DFT results

| compound | symmetry | theory | result |
|---|---|---|---|
| LiZn2Al2 | P4/nmm | PET-OMAD-S (machine-learned potential) | conventional cell volume 173.4 Å³; number of formula units Z 2 |
| Cs$_2$Br$_3$Cl$_3$ | No. 160 | r2SCAN+rVV10 | conventional cell volume (hexagonal axes) 790.1 Å³; number of formula units Z 3 |
| Mg$_4$SSe$_2$Te | No. 160 | r²SCAN | conventional cell volume (hexagonal axes, 24 atoms) 649.6 Å³ |
| SnO$_2$ | No. 152 | PBE+D3 | conventional cell volume (9 atoms) 153.3 Å³ |
| ThMnGe | No. 129 | r²SCAN | conventional cell volume 129.6 Å³; number of formula units Z 2 |
| MgAg$_5$ | No. 12 | HISS+SOC | conventional cell volume 213.9 Å³; number of atoms in the cell 12 |
| NdBiO$_2$Cl$_2$ | No. 99 | r2SCANh | conventional cell volume 111.4 Å³; number of atoms in the cell 6 |
| Sr$_2$CaLaTe$_4$ | No. 10 | BEEF-vdW | conventional cell volume 290.0 Å³; number of formula units Z 1 |
| TiMnAu4 | C2/m | GGA-PBEsol | conventional cell volume (Z = 2) 195.6 Å³ |
| Mo$_3$Ge$_2$N$_2$ | No. 187 | r²SCAN | conventional cell volume 88.97 Å³; number of atoms in the cell 7; volume per atom 12.71 Å³ |
| MgPd5Bi | P4/mmm | r²SCAN | conventional cell volume (7 atoms) 122.1 Å³ |
| InGaAlAs$_3$ | No. 156 | PET-OMat-S (machine-learned potential) | conventional cell volume 153.6 Å³; number of atoms in the cell 6 |
| half-Heusler MgPdSb | - | GGA-PBEsol | conventional cell volume (Z = 4) 246.2 Å³; volume per atom 20.52 Å³ |
| Zr$_3$Ti$_2$Mn$_3$ | No. 193 | r²SCAN | conventional cell volume (16 atoms) 295.4 Å³ |
| In7Pb2 | P-31m | r²SCAN | conventional cell volume (Z = 1) 247.6 Å³ |
| Ba$_2$GeO$_3$ | No. 147 | r²SCAN | conventional cell volume (Z = 2) 235.2 Å³ |
| cubic Tl2SiF6 | Fm-3m | HSE | conventional cell volume 641.9 Å³; number of formula units Z 4 |
| Sn$_2$ClF$_5$ | No. 1 | optB86b-vdW | conventional cell volume (Z = 1) 138.8 Å³ |
| Pr$_3$GaO$_6$ | No. 36 | r2SCAN+rVV10 | conventional cell volume (Z = 4) 608.4 Å³; volume per atom 15.21 Å³ |
| TlBi2CuSe4 | R3m | r2SCAN+rVV10 | conventional cell volume (hexagonal axes, 24 atoms) 645.1 Å³ |
| PtNi$_2$CuCo$_4$ | No. 99 | r²SCAN | conventional cell volume 92.75 Å³; number of formula units Z 1 |
| Ga$_2$SiSe | No. 122 | PET-OMat-S (machine-learned potential) | conventional cell volume 383.8 Å³; number of atoms in the cell 16 |
| Cd$_8$S$_5$Te$_3$ | No. 156 | GGA-PBEsol | conventional cell volume 448.0 Å³; number of atoms in the cell 16; volume per atom 28.00 Å³ |
| SiTe | Fm-3m | r2SCAN+rVV10 | conventional cell volume 190.8 Å³; number of atoms in the cell 8 |
| TaZnAl$_2$ | No. 123 | MACE-MPA-0 (machine-learned potential) | conventional cell volume 62.01 Å³; number of formula units Z 1; volume per atom 15.50 Å³ |
| In$_5$N$_2$PAs$_2$ | No. 44 | r²SCAN | conventional cell volume 439.5 Å³; number of atoms in the cell 20 |
| antiperovskite Sr3PbO | Pm-3m | GGA-PBEsol | conventional cell volume (Z = 1) 134.5 Å³; volume per atom 26.90 Å³ |
| Nb$_3$Cr | No. 225 | MACE-MPA-0 (machine-learned potential) | conventional cell volume (Z = 4) 263.2 Å³ |
| Cd3HgSe2Te2 | P3m1 | Stillinger-Weber (force field) | conventional cell volume 245.2 Å³; number of atoms in the cell 8; volume per atom 30.65 Å³ |
| Bi2SnO5 | Cmc21 | PET-OMat-S (machine-learned potential) | conventional cell volume 526.6 Å³; number of atoms in the cell 32 |
| C$_2$GeSi$_5$ | No. 8 | DFT-LDA | conventional cell volume 235.2 Å³; number of atoms in the cell 16 |
| MgZn2As2 | P-3m1 | r2SCAN+rVV10 | conventional cell volume 93.90 Å³; number of formula units Z 1; volume per atom 18.78 Å³ |